Formula & Symmetry & Functional & Electron drift mobility in the PV cell [cm²/(V s)] & Hole mobility in the cell [cm²/(V s)] \\
\hline
chalcopyrite MgSiAs$_{2}$ & - & AMSET (on r2SCAN's bands) & 391.5 & 327.6 \\
SbI2Cl & P21 & AMSET (on r2SCAN's bands) & 12.4 & 2.0 \\